Computed values

Within GGA-PBEsol, monoclinic MoAs2 in C2/m is found to have a unit cell volume (Z = 4) of 199.0 Å³.

monoclinic ordered Cs0.2K0.8H in C2/m was studied in r²SCAN, where its unit-cell volume (20 atoms) equals 491.9 Å³ and its volume per atom equals 24.60 Å³.

Within r2SCAN+D3(BJ), monoclinic Sb2SeTe2 in P2/m is found to have a unit cell volume of 311.6 Å³, a number of formula units Z of 2 and a volume per atom of 31.16 Å³.

Within HSE, Li2CaCl2Br2 in Cmmm is found to have a unit cell volume (Z = 2) of 340.8 Å³.

Within r2SCAN+U, Ba3BeV4(PO4)8 in P1 is found to have a cell volume of 641.8 Å³ and a number of atoms in the cell of 48.

Within revPBE+D3, monoclinic CdSiO3 is found to have a conventional cell volume (Z = 12) of 775.2 Å³.

rhombohedral KTi10O2N9 in R-3m was studied in r²SCAN, where its unit cell volume (hexagonal axes) equals 656.7 Å³ and its number of formula units Z equals 3.

trigonal CaSn2Te3 in P-3m1 was studied in GGA-PBEsol, where its conventional cell volume equals 189.2 Å³, its number of atoms in the cell equals 6 and its volume per atom equals 31.53 Å³.

Fr2NiH2F2 in Fmmm was studied in GGA-PBEsol, where its volume of the unit cell equals 652.2 Å³ and its number of formula units Z equals 4.

Within HSE03, rhombohedral In3Ga2Tl2P7 in R3m is found to have a unit cell volume (hexagonal axes, 42 atoms) of 1036 Å³.

Within PET-OMAD-S (machine-learned potential), rhombohedral Cd4STe3 in R3m is found to have a unit cell volume (hexagonal axes) of 760.9 Å³, a number of formula units Z of 3 and a volume per atom of 31.70 Å³.

Sr4PbSeI2 in P2/m was studied in GGA-PBEsol, where its cell volume (8 atoms) equals 293.4 Å³.

Within r2SCAN+rVV10, triclinic NaAgCl4 in P-1 is found to have a cell volume V of 149.8 Å³ and a number of formula units Z of 1.

Within SevenNet-0+D3(BJ) (machine-learned potential), orthorhombic CaSnO3 in Cmcm is found to have a volume of the conventional unit cell of 246.9 Å³ and a number of formula units Z of 4.

tetragonal Ca2Pd4SnGe3 in P-4m2 was studied in r²SCAN, where its unit cell volume equals 195.7 Å³, its number of formula units Z equals 1 and its volume per atom equals 19.57 Å³.

tetragonal LaTiGaGe2 in I-4m2 was studied in LDA, where its unit cell volume (Z = 2) equals 192.6 Å³.